Crystal	Symmetry	System	Theory	Result
Ba1 O6 P1 V1	P21/c, monoclinic	temp. 300 K	r²SCAN	phonon frequency at 50% of cumulative κ_lat (grain size 100 nm) 51 1/cm; phonon frequency at 90% of cumulative κ_lat (grain size 100 nm) 211 1/cm
O5 Sc2 V1	Pna21, orthorhombic	-	r2SCAN+U	incompressibility 186 GPa
Ta4Ni3Te16	C2/m	-	r2SCAN+rVV10	closest Ni–Te contact distance 2.54 angstrom; closest Ta–Te contact distance 2.66 angstrom
Cu1 Li1 P1	P4/nmm, tetragonal	-	r²SCAN	elastic shear modulus 36 GPa; Young's modulus of elasticity 92 GPa
As4 Ca2 Ir3 Pd1	P-4m2, tetragonal	-	r²SCAN	calculated electronic band gap 0.0 eV
Cd1 F6 Ga1 In1	P312, trigonal	(0001) biaxial strain, ε_∥ = +3.6%, ε_⊥ = 0	r²SCAN	lowest zone-centre optic mode frequency (negative when imaginary) 31.23 1/cm; mean high-frequency relative permittivity 2.516; n_∞ (orientational average) 1.586; signed birefringence (n_ε − n_ω) -0.018
Ga1 Pd3 Sc1	Cmcm, orthorhombic	-	r²SCAN	reflectance trough wavelength 390 nm; reflectance at the dip minimum 39 %
Sc4SbAs3	Cmmm	-	r²SCAN	calculated electronic band gap 0.0 eV